Computed values

## HfMoN2 [P-6m2, No. 187]
DFT-PBEsol results
lowest optical phonon at the zone centre (negative if imaginary): 96.78 cm⁻¹

## fluorite-type strontium chloride [Fm-3m, No. 225]
PBE+D3(BJ) results
lowest optical phonon at the zone centre (negative if imaginary): 138.9 cm⁻¹